Calculated properties

Formula; Method; Remark; ε∞; Static permittivity εs
glassy Ti0.42Bi0.33Nb0.25O1.96; r2SCAN+rVV10; a learned potential made the glass; 5.42; 33.7
glassy silicon-nitrogen-hydrogen (50 at.% Si, 39 at.% N and 11 at.% H, 2.552 g/cc); r2SCAN+rVV10; a learned potential made the glass; 6.46; 9.74
glassy B0.61C0.21N0.18 (2.033 g/cc); r2SCAN+rVV10; a learned potential made the glass; 7.89; 11.0
glassy hafnium lanthanum oxynitride (La/(Hf+La) = 0.43, N/(N+O) = 0.28); r2SCAN+rVV10; a learned potential made the glass; 5.01; 24.6